First-principles data

Crystal, Symmetry, Case, Theory, Frequency at 50% cumulative lattice thermal conductivity for 100 nm grains [1/cm], Frequency at 90% cumulative lattice thermal conductivity for 100 nm grains [1/cm]
GdBiO4, P21/c, at 300 K, r2SCAN, 62, 216
Ca2CrN3 (calcium chromium nitride), P-1, at 300 K, r2SCAN, 102, 263
ZnMnF6 (zinc manganese fluoride), P-31c, at 300 K, r2SCAN+U, 72, 213
Na2ZnBr4 (sodium zinc bromide), Pnma, at 300 K, r2SCAN+rVV10, 27, 73
Al4TiO8, C2/m, at 600 K, r2SCAN, 176, 454
rock salt SrTe, -, at 300 K, r2SCAN+rVV10, 69, 105
Mg14CoVO16 (magnesium cobalt vanadium oxide), P4/mmm, at 300 K, r2SCAN+U, 176, 384
Gd2VO4(AsO4), I-4m2, at 300 K, r2SCAN, 72, 166